ScZn2 [Cmmm] by r²SCAN+D3(BJ)-ATM → density of states within about 0.4 eV of the Fermi level 0.613 states/eV per atom, Drude plasma energy (mean over directions) 5.728 eV, resistivity times mean free path, ρλ (mean over directions) 9.762 10⁻¹⁶ Ω m², energy relative to the P6/mmm structure 0.04 meV/atom
TaPt [P4/mmm, No. 123] by r²SCAN+SOC → density of states within about 0.4 eV of the Fermi level 0.532 states/eV per atom
rock salt TiC [Fm-3m, No. 225], gadolinium atom occupying a titanium lattice site (GdTi), 1 in 16 by MS-PBEl → density of states within about 0.4 eV of the Fermi level 0.157 states/eV per atom, spin polarisation near the Fermi level 1.43 %, net spin moment of the cell 6.838 μB, largest spin moment on one atom 6.752 μB
La$_{6}$In$_{2}$CN [Fm-3m, No. 225] by DFT (PBEsol) → density of states within about 0.4 eV of the Fermi level 0.646 states/eV per atom, energy of mixing from La3InN and La3InC in the Pm-3m structure -0.167 meV/atom
ordered SrNiSn$_{0.5}$Si$_{1.5}$ [Cm, No. 8], -0.75% uniaxial strain along [100] by hybrid DFT (HSE06) → density of states within about 0.4 eV of the Fermi level 0.317 states/eV per atom, energy relative to the unstrained cell 0.384 meV/atom, uniaxial stress, positive in tension -0.831 GPa
FeCo$_{3}$Ni$_{3}$ [P6$_{3}$/m, No. 176], neutral nickel-on-cobalt antisite defect (NiCo), 28-atom cell by hybrid DFT (HSE06) (remark: doubtful: the cells may be in different spin or electronic states, so their differences needn't come from the stated change) → density of states within about 0.4 eV of the Fermi level 0.298 states/eV per atom, spin polarisation near the Fermi level -28.66 %, net spin moment of the cell 41.74 μB, largest spin moment on one atom 3.303 μB
Ta10AgAu [C2/m] by DFT-LDA → density of states within about 0.4 eV of the Fermi level 0.963 states/eV per atom
Sc$_{2}$Ga$_{2}$Al [P4/mbm, No. 127], neutral vacant gallium site (VGa), 30-atom cell by HISS → density of states within about 0.4 eV of the Fermi level 0.335 states/eV per atom
Ti2Ni3 [I4/mmm] by hybrid DFT (HSE06) → density of states within about 0.4 eV of the Fermi level 0.454 states/eV per atom
Sc$_{2}$Ni$_{2}$Se$_{7}$ [Fd-3m, No. 227] by vdW-DF → density of states within about 0.4 eV of the Fermi level 0.407 states/eV per atom
TiCo$_{2}$Cu [P4/mmm, No. 123], neutral cobalt-on-titanium antisite defect (CoTi), 32-atom cell by DFT (r2SCAN) (remark: doubtful) → density of states within about 0.4 eV of the Fermi level 0.559 states/eV per atom, spin polarisation near the Fermi level -54.05 %, net spin moment of the cell 12.4 μB, largest spin moment on one atom 2.145 μB
ordered Hf$_{2}$IrAs$_{0.75}$P$_{0.25}$ [Cm, No. 8], on the lattice of Hf8Ni4As3P by r²SCAN+rVV10 → density of states within about 0.4 eV of the Fermi level 0.522 states/eV per atom